Simulation summary

(11-20)-oriented trigonal VMo2CrN4 surface (P3m1), film thickness 6.9 Å / r2SCAN+rVV10 / surface formation energy 3.18 J/m^2
Al7As3Sb4 (R3) / PBEsol / theoretical minimum direct band gap 1.482 eV
Ba2Cu2AlF11 (P32) / r²SCAN / energy above the convex hull 0.0 meV/atom / cohesive energy per atom 4.84 eV/atom / crystallographic density Dx 4.89 g/cm³
rhombohedral FrKCl2 (R-3m) / HSE06 / lowest zone-centre optic mode frequency (negative when imaginary) 56.72 cm⁻¹
NaV3F10 (C2/c) / r2SCAN+U / spontaneous magnetization 0.37 T
rhombohedral BaCaPI (R3m) / r²SCAN / theoretical electronic band gap 1.79 eV
monoclinic AgCuSb2Se4 (C2) / r2SCAN+rVV10 / average on-site harmonic force constant for silver 47 N/m / average on-site harmonic force constant for copper 55 N/m / average on-site harmonic force constant for antimony 90 N/m / average on-site harmonic force constant for selenium 90 N/m
tetragonal ordered CdSe0.8Te0.2 (I4/mmm) / r²SCAN / density of electronic states g(E) within roughly 0.2 eV on either side of the Fermi level 0.132 states/eV per atom
crystalline HfNbN2/amorphous HfO2, interfacial oxygen 7 nm⁻² / r2SCAN with HSE06 band edges (remark: a learned potential made the glass; doubtful) / p-SBH 3.187 eV
Dy3ZrNi4B16 (I-4m2) / r²SCAN / highest zone-centre vibrational wavenumber excluding the longitudinal-optical (LO) shift 1168 cm⁻¹ / min. optical phonon freq. 108 cm⁻¹ / RMS phonon frequency 563 cm⁻¹
monoclinic Bi4Ta3O14 (C2/c) / r²SCAN / closest Ta–O contact distance 1.91 Å / closest Bi–O contact distance 2.19 Å
triclinic YAl6Si18O2N30 (P1) / r2SCAN shifted to the HSE06 gap / lowest photon energy with direct absorption coefficient α_dir ≥ 10 μm⁻¹ 1.41 eV / ideal PCE at 0.5 μm absorber thickness (direct transitions only) 30.2 %